CrMnRb2S4 [Fddd] by r2SCAN+rVV10 → electric field gradient Vzz at Rb 1.77 ×10²¹ V/m², EFG asymmetry parameter η at the Rb site 0.43, Rb quadrupolar coupling constant CQ (absolute value) 5.72 MHz, max. NQR freq. (Rb) 2.95 MHz, electric field gradient Vzz at Mn -3.34 ×10²¹ V/m², EFG asymmetry parameter η at the Mn site 0.04
BrCdHSe [C2/m] by r2SCAN+rVV10 → electric field gradient Vzz at Se 28.9 ×10²¹ V/m², EFG asymmetry parameter η at the Se site 0.41, electric field gradient Vzz at Br -20.7 ×10²¹ V/m², EFG asymmetry parameter η at the Br site 0.55, Br quadrupolar coupling constant CQ (absolute value) 155 MHz, max. NQR freq. (Br) 81.2 MHz
PdRhSn2Sr [P4/nmm] by DFT (r2SCAN) → electric field gradient Vzz at Sr 0.38 ×10²¹ V/m², EFG asymmetry parameter η at the Sr site 0.00, Sr quadrupolar coupling constant CQ (absolute value) 2.79 MHz, max. NQR freq. (Sr) 0.465 MHz, electric field gradient Vzz at Pd -3.57 ×10²¹ V/m², EFG asymmetry parameter η at the Pd site 0.00
ZrTiNb4 [P2/m] by DFT (r2SCAN) → electric field gradient Vzz at Zr 7.30 ×10²¹ V/m², EFG asymmetry parameter η at the Zr site 0.64, Zr quadrupolar coupling constant CQ (absolute value) 31.1 MHz, max. NQR freq. (Zr) 8.73 MHz, electric field gradient Vzz at Ti -1.78 ×10²¹ V/m², EFG asymmetry parameter η at the Ti site 0.72
AcIr3Ge2 [P6/mmm] by DFT (r2SCAN) → electric field gradient Vzz at Ac 27.3 ×10²¹ V/m², EFG asymmetry parameter η at the Ac site 0.00, electric field gradient Vzz at Ge -6.67 ×10²¹ V/m², EFG asymmetry parameter η at the Ge site 0.00, Ge quadrupolar coupling constant CQ (absolute value) 31.6 MHz, max. NQR freq. (Ge) 5.27 MHz
RaCm2Si2S8 [Cc] by r2SCAN+rVV10 → electric field gradient Vzz at Ra 13.7 ×10²¹ V/m², EFG asymmetry parameter η at the Ra site 0.36
BaGa [Pnma] by DFT (r2SCAN) → electric field gradient Vzz at Ba -6.17 ×10²¹ V/m², EFG asymmetry parameter η at the Ba site 0.88, Ba quadrupolar coupling constant CQ (absolute value) 35.2 MHz, max. NQR freq. (Ba) 19.8 MHz, electric field gradient Vzz at Ga 8.32 ×10²¹ V/m², EFG asymmetry parameter η at the Ga site 0.05
AlHfLaPt2 [I-4m2] by DFT (r2SCAN) → electric field gradient Vzz at Al 0.89 ×10²¹ V/m², EFG asymmetry parameter η at the Al site 0.00, Al quadrupolar coupling constant CQ (absolute value) 3.16 MHz, max. NQR freq. (Al) 0.947 MHz
Cl7Fr3Mn2 [I4/mmm] by r2SCAN+U+rVV10 → electric field gradient Vzz at Mn -1.37 ×10²¹ V/m², EFG asymmetry parameter η at the Mn site 0.00, Mn quadrupolar coupling constant CQ (absolute value) 11.0 MHz, max. NQR freq. (Mn) 3.29 MHz
Br8K6Mg [Fm-3m] by r2SCAN+rVV10 → electric field gradient Vzz at K 1.17 ×10²¹ V/m², EFG asymmetry parameter η at the K site 0.61, K quadrupolar coupling constant CQ (absolute value) 1.71 MHz, max. NQR freq. (K) 0.906 MHz, electric field gradient Vzz at Mg 0.00 ×10²¹ V/m²
NaZr2AsTe2 [R-3m] by r2SCAN+rVV10 → electric field gradient Vzz at Na -0.41 ×10²¹ V/m², EFG asymmetry parameter η at the Na site 0.00, Na quadrupolar coupling constant CQ (absolute value) 1.02 MHz, max. NQR freq. (Na) 0.511 MHz, electric field gradient Vzz at Zr -1.58 ×10²¹ V/m², EFG asymmetry parameter η at the Zr site 0.00
Ca2MgGaN [P4/mmm] by DFT (r2SCAN) → electric field gradient Vzz at Ca -6.81 ×10²¹ V/m², Ca quadrupolar coupling constant CQ (absolute value) 6.72 MHz, max. NQR freq. (Ca) 1.44 MHz, electric field gradient Vzz at Mg -5.16 ×10²¹ V/m², EFG asymmetry parameter η at the Mg site 0.00
LaMgCu2Si2 [P-3m1] by DFT (r2SCAN) → electric field gradient Vzz at Si 2.04 ×10²¹ V/m², EFG asymmetry parameter η at the Si site 0.00
AlAm3S6 [Cmc21] by DFT (r2SCAN) → electric field gradient Vzz at Al -0.64 ×10²¹ V/m², EFG asymmetry parameter η at the Al site 0.15, Al quadrupolar coupling constant CQ (absolute value) 2.27 MHz, max. NQR freq. (Al) 0.677 MHz
InAl2Cl8 [C2/m] by r2SCAN+rVV10 → electric field gradient Vzz at In -3.64 ×10²¹ V/m², EFG asymmetry parameter η at the In site 0.82, In quadrupolar coupling constant CQ (absolute value) 68.0 MHz, max. NQR freq. (In) 10.7 MHz, electric field gradient Vzz at Al -1.72 ×10²¹ V/m², EFG asymmetry parameter η at the Al site 0.18
AsAuSnTe3 [P21/m] by r2SCAN+rVV10 → electric field gradient Vzz at Sn 7.89 ×10²¹ V/m², EFG asymmetry parameter η at the Sn site 0.51, electric field gradient Vzz at As -3.42 ×10²¹ V/m², EFG asymmetry parameter η at the As site 0.35, As quadrupolar coupling constant CQ (absolute value) 25.7 MHz, max. NQR freq. (As) 13.1 MHz
CaSnS2 [P21/c] by DFT (r2SCAN) → electric field gradient Vzz at Ca 1.08 ×10²¹ V/m², EFG asymmetry parameter η at the Ca site 0.35, Ca quadrupolar coupling constant CQ (absolute value) 1.07 MHz, max. NQR freq. (Ca) 0.226 MHz, electric field gradient Vzz at Sn -11.3 ×10²¹ V/m², EFG asymmetry parameter η at the Sn site 0.12
CsPaPt2Sb2 [P-3m1] by r2SCAN+rVV10 → electric field gradient Vzz at Cs -9.24 ×10²¹ V/m², EFG asymmetry parameter η at the Cs site 0.00, Cs quadrupolar coupling constant CQ (absolute value) 0.767 MHz, max. NQR freq. (Cs) 0.164 MHz, electric field gradient Vzz at Sb -11.5 ×10²¹ V/m², EFG asymmetry parameter η at the Sb site 0.00
AgZn [Cmmm] by DFT (r2SCAN) → electric field gradient Vzz at Ag -0.99 ×10²¹ V/m², EFG asymmetry parameter η at the Ag site 0.16, electric field gradient Vzz at Zn -0.62 ×10²¹ V/m², EFG asymmetry parameter η at the Zn site 0.11, Zn quadrupolar coupling constant CQ (absolute value) 1.84 MHz, max. NQR freq. (Zn) 0.550 MHz
B2FeRu5Ta2 [P4/mbm] by DFT (r2SCAN) → electric field gradient Vzz at B 0.22 ×10²¹ V/m², EFG asymmetry parameter η at the B site 0.89, B quadrupolar coupling constant CQ (absolute value) 0.219 MHz, max. NQR freq. (B) 0.123 MHz
Y5PtGa2 [Pbam] by DFT (r2SCAN) → electric field gradient Vzz at Ga 6.73 ×10²¹ V/m², EFG asymmetry parameter η at the Ga site 0.04, Ga quadrupolar coupling constant CQ (absolute value) 27.8 MHz, max. NQR freq. (Ga) 13.9 MHz
S6Sr3U [R-3c] by r2SCAN+rVV10 → electric field gradient Vzz at Sr -4.28 ×10²¹ V/m², EFG asymmetry parameter η at the Sr site 0.23, Sr quadrupolar coupling constant CQ (absolute value) 31.6 MHz, max. NQR freq. (Sr) 5.24 MHz, electric field gradient Vzz at U 0.84 ×10²¹ V/m², EFG asymmetry parameter η at the U site 0.00
Br2LaO2Y [P4mm] by r2SCAN+rVV10 → electric field gradient Vzz at O -1.36 ×10²¹ V/m², EFG asymmetry parameter η at the O site 0.30, O quadrupolar coupling constant CQ (absolute value) 0.840 MHz, max. NQR freq. (O) 0.248 MHz
RbTl2ScBr6 [R-3] by r2SCAN+rVV10 → electric field gradient Vzz at Sc 0.075 ×10²¹ V/m², EFG asymmetry parameter η at the Sc site 0.00, Sc quadrupolar coupling constant CQ (absolute value) 0.399 MHz, max. NQR freq. (Sc) 0.085 MHz, electric field gradient Vzz at Br 9.70 ×10²¹ V/m², EFG asymmetry parameter η at the Br site 0.51
C3Hf2In3Zr4 [C2/c] by DFT (r2SCAN) → electric field gradient Vzz at Hf 11.4 ×10²¹ V/m², EFG asymmetry parameter η at the Hf site 0.02, Hf quadrupolar coupling constant CQ (absolute value) 932 MHz, max. NQR freq. (Hf) 200 MHz
Cr12Ga2Se24Zn3 [I-4m2] by DFT (r2SCAN) → electric field gradient Vzz at Ga -2.25 ×10²¹ V/m², EFG asymmetry parameter η at the Ga site 0.84, Ga quadrupolar coupling constant CQ (absolute value) 9.29 MHz, max. NQR freq. (Ga) 5.16 MHz
GaHf2Pt2Sb [I-42d] by DFT (r2SCAN) → electric field gradient Vzz at Hf -7.32 ×10²¹ V/m², EFG asymmetry parameter η at the Hf site 0.97, Hf quadrupolar coupling constant CQ (absolute value) 597 MHz, max. NQR freq. (Hf) 115 MHz, electric field gradient Vzz at Ga -0.79 ×10²¹ V/m², EFG asymmetry parameter η at the Ga site 0.00
IrRh2 [Immm] by DFT (r2SCAN) → electric field gradient Vzz at Rh -0.42 ×10²¹ V/m²
Nb2V3P2 [C2/m] by DFT (r2SCAN) → electric field gradient Vzz at Nb 5.45 ×10²¹ V/m², EFG asymmetry parameter η at the Nb site 0.98, Nb quadrupolar coupling constant CQ (absolute value) 42.1 MHz, max. NQR freq. (Nb) 6.45 MHz, electric field gradient Vzz at P 2.22 ×10²¹ V/m², EFG asymmetry parameter η at the P site 0.43
Au3Nd3Sb4 [I-43d] by r2SCAN+rVV10 → electric field gradient Vzz at Sb -24.2 ×10²¹ V/m², EFG asymmetry parameter η at the Sb site 0.00, Sb quadrupolar coupling constant CQ (absolute value) 317 MHz, max. NQR freq. (Sb) 95.2 MHz
Fe3HfZr2 [P4/mmm] by DFT (r2SCAN) → electric field gradient Vzz at Hf 4.73 ×10²¹ V/m², EFG asymmetry parameter η at the Hf site 0.00, Hf quadrupolar coupling constant CQ (absolute value) 386 MHz, max. NQR freq. (Hf) 82.7 MHz, electric field gradient Vzz at Zr 0.84 ×10²¹ V/m², EFG asymmetry parameter η at the Zr site 0.00
AlPt2ScSr [I-4m2] by DFT (r2SCAN) → electric field gradient Vzz at Sr 6.32 ×10²¹ V/m², EFG asymmetry parameter η at the Sr site 0.00, Sr quadrupolar coupling constant CQ (absolute value) 46.6 MHz, max. NQR freq. (Sr) 7.77 MHz, electric field gradient Vzz at Sc 2.98 ×10²¹ V/m², EFG asymmetry parameter η at the Sc site 0.00